Task: estimate the r²SCAN result for Li3CuNi4O8 in C2/m (remark: another spin order may be lower).
Answer: total magnetic moment 8.0 μB per formula unit

Q: What does r²SCAN give for L12 Fe₃Pt?
A: The net magnetic moment is 9.37 μB/formula unit.

Task: estimate the PBEsol result for Fe5B2Pb in I4/mcm (remark: another spin order may be lower).
Answer: magnetic moment 8.46 μB/formula unit

Q: What does r²SCAN give for MnFe₃Ge₂ in P2₁/m, monoclinic (remark: the magnetic order is undecided)?
A: The net magnetic moment is 10.35 μB/formula unit.

Q: What does r²SCAN give for GdScN₂ in R3̄m, rhombohedral (remark: the magnetic order is undecided)?
A: The net magnetic moment is 7.0 μB/formula unit.

Task: estimate the r²SCAN result for MnRu2 in Cm.
Answer: total magnetic moment 0.00 μB per formula unit

Task: estimate the r²SCAN result for Zr₃TiN₅ in Cm, monoclinic.
Answer: net magnetic moment 0.00 μB/formula unit

Task: estimate the r²SCAN result for half-Heusler HfPtPb in F4̄3m, cubic.
Answer: net magnetic moment 0.00 μB per formula unit

Q: What does r²SCAN give for CdInAlS₄ in I4̄, tetragonal?
A: The total magnetic moment is 0.00 μB/formula unit.

Q: What does PBEsol give for VNiPtSi3 in I212121 (remark: another spin order may be lower)?
A: The net magnetic moment is 0.59 μB/formula unit.

Q: What does r²SCAN give for LiRhPdSn in F-43m?
A: The magnetic moment is 0.00 μB per formula unit.

Q: What does r²SCAN give for GdTa₃O₉ in P2₁/m, monoclinic?
A: The net magnetic moment is 0.00 μB per formula unit.

Task: estimate the r²SCAN result for V₄GeTe₈ in F4̄3m, cubic.
Answer: magnetic moment 7.50 μB/formula unit

Task: estimate the r²SCAN result for NaAgZn₂F₆ in Fm3̄m, cubic.
Answer: net magnetic moment 0.00 μB per formula unit

Q: What does r²SCAN give for Cd2SnGeP4 in I-4?
A: The total spin moment is 0.00 μB/formula unit.

Q: What does r²SCAN give for rossite (CaV₂O₆·4H₂O)?
A: The total spin moment is 0.00 μB per formula unit.